Calculated properties

[DFT-r2SCAN] CoLaBN (No. 129): energy above the hull (EAH) = 21 meV per atom, cohesive energy = 5.88 eV per atom, DOS(EF) = 0.19 per eV per atom, unenhanced Sommerfeld coefficient γ = 1.80 mJ/(mol K²), ρ = 7.24 g/cc
[DFT-r2SCAN] Ca2Ir4Ga3Ge (P-4m2): energy above the hull (EAH) = 45 meV per atom, cohesive energy = 5.16 eV per atom, DOS(EF) = 0.39 per eV per atom, unenhanced Sommerfeld coefficient γ = 9.3 mJ/(mol K²), ρ = 10.31 g/cc, formation energy with SOC = -0.630 eV per atom
[DFT-r2SCAN] Al2GaY (No. 63): energy above the hull (EAH) = 129 meV per atom, cohesive energy = 3.93 eV per atom, DOS(EF) = 0.61 per eV per atom, unenhanced Sommerfeld coefficient γ = 5.76 mJ/(mol K²), ρ = 4.30 g/cc
[DFT-r2SCAN] Ga2InTi9 (No. 123): energy above the hull (EAH) = 19 meV per atom, cohesive energy = 4.46 eV per atom, DOS(EF) = 0.84 per eV per atom, unenhanced Sommerfeld coefficient γ = 23.6 mJ/(mol K²), ρ = 5.63 g/cc
[r2SCAN+rVV10] Pu2HgCsCl8 (No. 10): energy above the hull (EAH) = 171 meV per atom, cohesive energy = 3.65 eV per atom, DOS(EF) = 0.89 per eV per atom, unenhanced Sommerfeld coefficient γ = 25.1 mJ/(mol K²), ρ = 4.52 g/cc, formation energy with SOC = -2.025 eV per atom
[DFT-r2SCAN] SnNiSr (No. 12): energy above the hull (EAH) = 50 meV per atom, cohesive energy = 3.72 eV per atom, DOS(EF) = 0.61 per eV per atom, unenhanced Sommerfeld coefficient γ = 4.29 mJ/(mol K²), ρ = 5.84 g/cc, formation energy with SOC = -0.481 eV per atom
[DFT-r2SCAN] Co2Sr2As2N (No. 12): energy above the hull (EAH) = 0.0 meV per atom, cohesive energy = 4.12 eV per atom, DOS(EF) = 0.39 per eV per atom, unenhanced Sommerfeld coefficient γ = 6.51 mJ/(mol K²), ρ = 5.73 g/cc
[r2SCAN+rVV10] Zr2PaTl2Se6 (No. 12): energy above the hull (EAH) = 56 meV per atom, cohesive energy = 4.89 eV per atom, DOS(EF) = 0.27 per eV per atom, unenhanced Sommerfeld coefficient γ = 7.2 mJ/(mol K²), ρ = 6.89 g/cc, formation energy with SOC = -1.250 eV per atom
[DFT-r2SCAN] HfPd8Al2 (Immm): energy above the hull (EAH) = 55 meV per atom, cohesive energy = 4.95 eV per atom, DOS(EF) = 0.33 per eV per atom, unenhanced Sommerfeld coefficient γ = 8.7 mJ/(mol K²), ρ = 10.62 g/cc, formation energy with SOC = -0.732 eV per atom
[DFT-r2SCAN] NiSrGe3 (No. 107): energy above the hull (EAH) = 0.0 meV per atom, cohesive energy = 4.08 eV per atom, DOS(EF) = 0.34 per eV per atom, unenhanced Sommerfeld coefficient γ = 4.00 mJ/(mol K²), ρ = 6.37 g/cc
[DFT-r2SCAN] Rh2ZrY (No. 123): energy above the hull (EAH) = 67 meV per atom, cohesive energy = 5.98 eV per atom, DOS(EF) = 0.72 per eV per atom, unenhanced Sommerfeld coefficient γ = 6.80 mJ/(mol K²), ρ = 8.56 g/cc
[DFT-r2SCAN] IrMo5Ta6 (No. 71): energy above the hull (EAH) = 0.0 meV per atom, cohesive energy = 7.25 eV per atom, DOS(EF) = 0.50 per eV per atom, unenhanced Sommerfeld coefficient γ = 14.0 mJ/(mol K²), ρ = 14.73 g/cc, formation energy with SOC = -0.347 eV per atom
[DFT-r2SCAN] RuMnCaP2 (No. 119): energy above the hull (EAH) = 101 meV per atom, cohesive energy = 4.58 eV per atom, DOS(EF) = 0.39 per eV per atom, unenhanced Sommerfeld coefficient γ = 4.55 mJ/(mol K²), ρ = 5.46 g/cc
[r2SCAN+rVV10] Ba6PI3Br2 (No. 12): energy above the hull (EAH) = 29 meV per atom, cohesive energy = 3.75 eV per atom, DOS(EF) = 0.50 per eV per atom, unenhanced Sommerfeld coefficient γ = 14.3 mJ/(mol K²), ρ = 5.03 g/cc, formation energy with SOC = -1.725 eV per atom
[DFT-r2SCAN] MnZrSb2 (No. 12): energy above the hull (EAH) = 80 meV per atom, cohesive energy = 3.95 eV per atom, DOS(EF) = 0.38 per eV per atom, unenhanced Sommerfeld coefficient γ = 3.60 mJ/(mol K²), ρ = 6.82 g/cc, formation energy with SOC = -0.445 eV per atom
[r2SCAN+rVV10] PdPtTe3 (R-3m): energy above the hull (EAH) = 13 meV per atom, cohesive energy = 4.01 eV per atom, DOS(EF) = 0.31 per eV per atom, unenhanced Sommerfeld coefficient γ = 3.65 mJ/(mol K²), ρ = 9.55 g/cc, formation energy with SOC = -0.374 eV per atom
[DFT-r2SCAN] YRh6Ga5 (Cmmm): energy above the hull (EAH) = 26 meV per atom, cohesive energy = 5.01 eV per atom, DOS(EF) = 0.34 per eV per atom, unenhanced Sommerfeld coefficient γ = 9.5 mJ/(mol K²), ρ = 10.07 g/cc
[DFT-r2SCAN] SrMg2Au2Ga2 (R-3m): energy above the hull (EAH) = 29 meV per atom, cohesive energy = 3.11 eV per atom, DOS(EF) = 0.41 per eV per atom, unenhanced Sommerfeld coefficient γ = 6.72 mJ/(mol K²), ρ = 7.26 g/cc, formation energy with SOC = -0.602 eV per atom
[DFT-r2SCAN] Sc8P3Se4S (No. 166): energy above the hull (EAH) = 11 meV per atom, cohesive energy = 5.35 eV per atom, DOS(EF) = 0.39 per eV per atom, unenhanced Sommerfeld coefficient γ = 14.7 mJ/(mol K²), ρ = 4.27 g/cc
[DFT-r2SCAN] V12Au3Al (Pmmm): energy above the hull (EAH) = 15 meV per atom, cohesive energy = 4.52 eV per atom, DOS(EF) = 1.00 per eV per atom, unenhanced Sommerfeld coefficient γ = 37.6 mJ/(mol K²), ρ = 8.86 g/cc, formation energy with SOC = -0.174 eV per atom
[DFT-r2SCAN] quaternary Heusler VFeCoAl (F-43m): energy above the hull (EAH) = 11 meV per atom, cohesive energy = 4.75 eV per atom, DOS(EF) = 0.35 per eV per atom, unenhanced Sommerfeld coefficient γ = 3.28 mJ/(mol K²), ρ = 6.80 g/cc
[DFT-r2SCAN] AuLa6N (No. 148): energy above the hull (EAH) = 90 meV per atom, cohesive energy = 4.53 eV per atom, DOS(EF) = 0.69 per eV per atom, unenhanced Sommerfeld coefficient γ = 13.04 mJ/(mol K²), ρ = 6.60 g/cc, formation energy with SOC = -0.561 eV per atom
[DFT-r2SCAN] Ir6Y2B (No. 225): energy above the hull (EAH) = 0.0 meV per atom, cohesive energy = 7.06 eV per atom, DOS(EF) = 0.40 per eV per atom, unenhanced Sommerfeld coefficient γ = 8.55 mJ/(mol K²), ρ = 16.15 g/cc, formation energy with SOC = -0.679 eV per atom
[DFT-r2SCAN] Sr2MnRh4Sb3 (P-4m2): energy above the hull (EAH) = 3 meV per atom, cohesive energy = 4.37 eV per atom, DOS(EF) = 0.53 per eV per atom, unenhanced Sommerfeld coefficient γ = 12.6 mJ/(mol K²), ρ = 7.88 g/cc, formation energy with SOC = -0.746 eV per atom
[DFT-r2SCAN] SnAg (No. 194): energy above the hull (EAH) = 99 meV per atom, cohesive energy = 2.97 eV per atom, DOS(EF) = 0.36 per eV per atom, unenhanced Sommerfeld coefficient γ = 1.68 mJ/(mol K²), ρ = 8.14 g/cc, formation energy with SOC = 0.101 eV per atom
[DFT-r2SCAN] TiScB3 (No. 63): energy above the hull (EAH) = 70 meV per atom, cohesive energy = 6.33 eV per atom, DOS(EF) = 0.35 per eV per atom, unenhanced Sommerfeld coefficient γ = 4.10 mJ/(mol K²), ρ = 4.06 g/cc
[DFT-r2SCAN] Sc2Mn2GeSiC (Cm): energy above the hull (EAH) = 24 meV per atom, cohesive energy = 4.97 eV per atom, DOS(EF) = 0.47 per eV per atom, unenhanced Sommerfeld coefficient γ = 7.77 mJ/(mol K²), ρ = 4.99 g/cc
[r2SCAN+U] NiBiSr2O6 (No. 14): energy above the hull (EAH) = 57 meV per atom, DOS(EF) = 0.02 per eV per atom, unenhanced Sommerfeld coefficient γ = 0.5 mJ/(mol K²), ρ = 6.91 g/cc, formation energy with SOC = -1.890 eV per atom
[DFT-r2SCAN] Ba3U2O4N3 (Immm): energy above the hull (EAH) = 21 meV per atom, cohesive energy = 6.09 eV per atom, DOS(EF) = 0.91 per eV per atom, unenhanced Sommerfeld coefficient γ = 25.8 mJ/(mol K²), ρ = 7.84 g/cc, formation energy with SOC = -2.560 eV per atom
[DFT-r2SCAN] CuYSbO (No. 129): energy above the hull (EAH) = 31 meV per atom, cohesive energy = 5.18 eV per atom, DOS(EF) = 0.19 per eV per atom, unenhanced Sommerfeld coefficient γ = 1.80 mJ/(mol K²), ρ = 6.46 g/cc, formation energy with SOC = -1.828 eV per atom
[r2SCAN+rVV10] NiCoTe4 (C2/m): energy above the hull (EAH) = 1 meV per atom, cohesive energy = 3.54 eV per atom, DOS(EF) = 0.36 per eV per atom, unenhanced Sommerfeld coefficient γ = 5.04 mJ/(mol K²), ρ = 7.67 g/cc, formation energy with SOC = -0.220 eV per atom
[DFT-r2SCAN] PtTi3C (No. 63): energy above the hull (EAH) = 34 meV per atom, cohesive energy = 6.37 eV per atom, DOS(EF) = 0.49 per eV per atom, unenhanced Sommerfeld coefficient γ = 5.75 mJ/(mol K²), ρ = 8.25 g/cc, formation energy with SOC = -0.904 eV per atom